{"compound": "GaInBP3", "space_group": "P6_3mc", "method": "PBEsol", "Hill shear modulus [GPa]": 43.27, "E_Hill [GPa]": 111.1, "C11 [GPa]": 127.5, "C12 [GPa]": 58.20, "C13 [GPa]": 45.42, "C33 [GPa]": 237.7}
{"compound": "InCuAuY", "space_group": "F-43m", "method": "PET-MAD-S 1.6 (machine-learned potential)", "Hill shear modulus [GPa]": 22.76, "E_Hill [GPa]": 62.38, "C11 [GPa]": 98.40, "C12 [GPa]": 71.21, "C44 [GPa]": 32.14, "Poisson's ratio (Voigt–Reuss–Hill average)": 0.370}
{"compound": "Pt3Pd2", "space_group": "P-3m1", "method": "SevenNet-l3i5 (machine-learned potential)", "Hill shear modulus [GPa]": 54.73, "E_Hill [GPa]": 150.3, "C11 [GPa]": 296.4, "C12 [GPa]": 173.1, "C13 [GPa]": 145.6, "C33 [GPa]": 264.2}
{"compound": "Nb2Mg3O8", "space_group": "R-3m", "method": "PBEsol", "Hill shear modulus [GPa]": 56.14, "E_Hill [GPa]": 144.9, "C11 [GPa]": 190.1, "C12 [GPa]": 70.01, "C13 [GPa]": 75.92}